r2SCAN predicts that Ac(NO3)2Br (C2/c) has a conduction-band effective mass along b of 8.2 m_e, an electron effective mass at 10° from [10−1] of 16 m_e and an electron effective mass at 9° from [101] of 32 m_e. r2SCAN+rVV10 gives NbSeCl (R3m) a conduction-band effective mass parallel to the ab plane of 0.84 m_e and a m_e* along c of 0.68 m_e. r2SCAN+rVV10 gives C14H15N3OS (P2_1) an electron m* (∥ a) of 1.7 m_e, a conduction-band effective mass along b of 6.8 m_e and an electron effective mass perpendicular to the ab plane of 8.7 m_e. r2SCAN+rVV10 predicts that orthorhombic K3SbS4 has a conduction-band effective mass along b of 1.0 m_e, a m_e* along c of 1.0 m_e and an electron m* (∥ a) of 1.1 m_e. r2SCAN+U+rVV10 predicts that KLiCrCl6 (C2) has a conduction-band effective mass along b of 4.8 m_e, an electron effective mass in a direction tilted 13 degrees from the a axis of 9.2 m_e and a conduction-band effective mass at 13° from the normal to the (001) plane of 12 m_e. r2SCAN+U gives NaUI4Cl2 (C2) an electron m* (∥ a) of 6.5 m_e. r2SCAN+rVV10 gives K4AgBr5 (I4) a conduction-band effective mass parallel to the ab plane of 0.43 m_e and a m_e* along c of 0.42 m_e. r2SCAN+rVV10 predicts that Na2AgMgBr5 (Cmc2_1) has a m_e* along c of 0.31 m_e, an electron m* (∥ a) of 0.33 m_e and a conduction-band effective mass along b of 0.34 m_e.